CaLaSe2 (I41/amd) by r²SCAN+rVV10 → cell volume 432.2 Å³, number of atoms in the cell 16
CuHfTi (I4mm, #107) by r2SCAN → cell volume 101.1 Å³, number of atoms in the cell 6
LiGaS2 (R3m) by PBEsol+D3 → cell volume (hexagonal axes) 208.0 Å³, number of atoms in the cell 12, volume per atom 17.33 Å³
Ag₂GeHgSe₂Te₂ (Fmm2, #42) by PET-OMAD-S (machine-learned potential) → cell volume 913.8 Å³, number of formula units Z 4, volume per atom 28.56 Å³